- amorphous Nd0.7P0.3O1.8/GaN interface: dielectric-dependent PBE0 (remark: a learned potential made the glass; 4f levels left out) calculated insulator gap 6.358 eV
- amorphous Ti0.8Sc0.2O1.38N0.35 on GaN: dielectric-dependent PBE0 (remark: a learned potential made the glass) calculated insulator gap 3.523 eV
- amorphous La0.6B0.4O1.5 on monolayer WS2: dielectric-dependent PBE0 (remark: a learned potential made the glass; this method failed its lab check) calculated insulator gap 6.406 eV
- amorphous La0.6Ta0.4O1.9/GaN interface: dielectric-dependent PBE0 (remark: a learned potential made the glass) calculated insulator gap 5.874 eV
- amorphous Si0.7Ga0.3O1.13N0.48/GaN interface: dielectric-dependent PBE0 (remark: a learned potential made the glass) calculated insulator gap 5.991 eV
- amorphous Ga2Si2O7/InGaAs2 interface: dielectric-dependent PBE0 (remark: a learned potential made the glass; this method failed its lab check) calculated insulator gap 6.837 eV
- amorphous ScTaO4/GaN interface: dielectric-dependent PBE0 (remark: a learned potential made the glass) calculated insulator gap 5.75 eV
- amorphous Ta0.6Pr0.4O2.1/4H-SiC interface: dielectric-dependent PBE0 (remark: a learned potential made the glass; 4f levels left out) calculated insulator gap 5.863 eV
- amorphous Zr0.7Zn0.3O1.7/4H-SiC interface: dielectric-dependent PBE0 (remark: a learned potential made the glass) calculated insulator gap 5.488 eV
- amorphous Ge0.7Si0.3O2/Ge7Sn interface: dielectric-dependent PBE0 (remark: a learned potential made the glass; this method failed its lab check) calculated insulator gap 7.447 eV
- amorphous Sr2Y2O5/GaN interface: dielectric-dependent PBE0 (remark: a learned potential made the glass) calculated insulator gap 5.107 eV